Q: What does HSE06 give for tetragonal Pd₂LaMgLi in I-4m2, tetragonal (+1.6% [100] uniaxial strain, lateral dimensions fixed)?
A: The calculated energy band gap is 0.00 eV.

Task: estimate the r2SCAN result for tetragonal AgCeAsO in P4/nmm, tetragonal.
Answer: calculated energy band gap 0.00 eV